Computed values

Calculations on Al2YInN4 (P3m1) with PBEsol yield a conventional cell volume of 107.5 Å³ and a number of formula units Z of 1.
Calculations on Zn3HgS4 (Cm) with PET-OMat-S (machine-learned potential) yield a conventional cell volume of 348.5 Å³ and a number of formula units Z of 2.
Calculations on GaSc3N (Pm-3m) with r2SCAN yield a conventional cell volume (5 atoms) of 83.40 Å³ and a volume per atom of 16.68 Å³.
Calculations on BeRbP (P63/mmc) with mBEEF yield a conventional cell volume (Z = 2) of 135.4 Å³.